Computed values

| compound | space group | case | method | magnetization M [μ_B/atom] |
|---|---|---|---|---|
| Fe$_{2}$Pd$_{8}$Te | C2/m | - | DFT (r2SCAN) | 0.76 |
| Ca2CrVO6 | P21/c | - | r2SCAN+U | 0.00 |
| Ni$_{14}$AlAs | P4/mmm | - | DFT (r2SCAN) | 0.49 |
| Ba$_{3}$TaO$_{6}$ | C2/m | - | DFT (r2SCAN) | 0.10 |
| Ti2ZnIn | I4/mmm | - | DFT (r2SCAN) | 0.00 |
| YNiSi$_{2}$ | Cmcm | - | DFT (r2SCAN) | 0.00 |
| Sc$_{4}$CoCu$_{2}$Ga | R$\bar{3}$m | - | DFT (r2SCAN) | 0.01 |
| Ni$_{2}$ScNbO$_{6}$ | Pc | - | r2SCAN+U | 0.00 |
| RbGa$_{3}$O$_{5}$ | Pna2$_{1}$ | - | DFT (r2SCAN) | 0.00 |
| RuI$_{3}$ | P$\bar{3}$1m | free-standing 2D crystal, 1 layer | HSE06+D3(BJ) | 0.25 |
| Rb$_{2}$PuSbTe$_{4}$ | P2/m | - | r2SCAN+rVV10 | 0.00 |
| V$_{3}$SI$_{3}$Br$_{4}$ | Cm | - | r2SCAN+U+rVV10 | 0.55 |